First-principles data

Within PBEsol, Co4NbV3 (I4/mmm) is found to have a mean atomic volume of 11.9 A^3/atom.